PET-OMat-S (machine-learned potential) run on Cs4PdNiAs4 (cesium palladium nickel arsenide) (C2/m, #12) finished: conventional cell volume (20 atoms) = 692.7 Å³, volume per atom = 34.64 Å³
DFT-r2SCAN run on Sc4MgZn3Sn4 (Imm2) finished: conventional cell volume (24 atoms) = 489.5 Å³
MACE-MPA-0+D3(BJ) (machine-learned potential) run on AgNa3O2 (silver sodium oxide) (R-3m, #166) finished: conventional cell volume (hexagonal axes, 18 atoms) = 353.1 Å³, volume per atom = 19.62 Å³
PET-OMAD-S (machine-learned potential) run on TiSi3C4 (P3m1, #156) finished: conventional cell volume (Z = 1) = 87.92 Å³
DFT-PBE run on B2 FeCo (Pm-3m, #221) finished: conventional cell volume (Z = 1) = 22.94 Å³
SevenNet-l3i5 (machine-learned potential) run on intermetallic Mn2FeSn (Ama2, #40) finished: conventional cell volume (Z = 4) = 223.7 Å³
MACE-MPA-0 (machine-learned potential) run on InNbO4 (indium niobium oxide) (F-43m, #216) finished: conventional cell volume (24 atoms) = 733.9 Å³
MS-B86bl run on TiRu6Rh (Fm-3m) finished: conventional cell volume (Z = 4) = 439.4 Å³